| compound | symmetry | case | method | result |
|---|---|---|---|---|
| BaLaAuGa | F$\bar{4}$3m, No. 216 | - | PET-OMat-S (machine-learned potential) | frequency of the lowest Γ-point optical mode (negative values denote imaginary frequencies) 47.62 1/cm |
| HfS$_{2}$ | R$\bar{3}$m, No. 166 | at T = 600 K | r²SCAN+rVV10 | κ$_{L}$ along a 6.7 W/(m·K); LTC along the b-axis 6.7 W/(m·K); κ$_{ph}$ ∥ c 0.92 W/(m·K) |
| TaNbMoMn | F-43m | - | DFT (r2SCAN) | interband imaginary permittivity ε″ at 3 eV 26; interband imaginary permittivity ε″ at 5 eV 15 |
| Ce$_{2}$W$_{3}$O$_{12}$ | C2/c, No. 15 | - | r²SCAN+U | average partial charge on cerium by Bader partitioning 2.30 e; average partial charge on tungsten by Bader partitioning 3.08 e; average partial charge on oxygen by Bader partitioning -1.15 e |
| Nb$_{2}$WRh$_{9}$ | P4/mmm, No. 123 | - | DFT (r2SCAN) | number of 4d electrons per niobium atom in filled states 4.0; Nb 4d-band center vs. E$_{F}$ (occupied states) -3.39 eV; number of 5d electrons per tungsten atom in filled states 4.7; W 5d-band center vs. E$_{F}$ (occupied states) -3.76 eV; number of 4d electrons per rhodium atom in filled states 8.2; Rh 4d-band center vs. E$_{F}$ (occupied states) -3.22 eV |
| Hf$_{5}$Ta$_{3}$N$_{12}$(110) | I2$_{1}$3, No. 199 | - | DFT (r2SCAN) | surface energy σ 1.34 J/m2 |
| Rh$_{4}$NiPtAl$_{6}$ | C2/m, No. 12 | - | DFT (r2SCAN) | average distance from the Pt site to its 14 nearest neighbors 2.763 angstrom |
| Sn$_{3}$O$_{4}$ | P2$_{1}$/c, No. 14 | - | r²SCAN and r²SCAN+rVV10 | ε$_{s}$ 11.3 |
| FeRuSi$_{2}$ | Pmma, No. 51 | - | DFT (r2SCAN) | interband ε$_{2}$ averaged over 800–2500 nm 20 |
| TbOCl | P4/nmm, No. 129 | - | DFT (r2SCAN) | V$_{zz}$(O) 0.26 ×10²¹ V/m²; quadrupole asymmetry parameter for oxygen 0.00; magnitude of C$_{Q}$(O) 0.163 MHz; max. NQR freq. (O) 0.049 MHz |
| Li2MgCl4 | Fd-3m | (100) surface | DFT (r2SCAN) | surface energy σ 0.27 J/m2 |
| CsRb(SeH)$_{2}$ | I4/m, No. 87 | - | r²SCAN + SOC | r2SCAN+SOC band gap 3.45 eV |
| Ta$_{5}$W$_{11}$ | Pm, No. 6 | - | DFT (r2SCAN) | DOS at the Fermi level 0.37 per eV per atom |
| Ta$_{2}$NbSe$_{2}$S$_{4}$ | P3m1, No. 156 | - | r²SCAN+rVV10 | ħω_p 1.82 eV; square root of the mean-square Fermi velocity 2.52 ×10⁵ m/s; λ × ρ$_{0}$ 43.0 ×10⁻¹⁶ Ω m²; ω$_{p}$,min 0.82 eV; largest principal plasma frequency 2.15 eV; ρλ product along the best axis 31.5 ×10⁻¹⁶ Ω m² |
| Zr2IrCu | Fm-3m | - | DFT (r2SCAN) | real dielectric function ε$_{1}$(633 nm) -5.4; imaginary part of the relative permittivity at 633 nm 9.5 |
| BaP$_{3}$ | C2/m, No. 12 | at T = 300 K | DFT (r2SCAN) | median speed of heat-carrying phonons along the highest-κ direction 2.0 km s⁻¹; median lifetime of heat-carrying phonons along the direction of highest thermal conductivity 12 ps |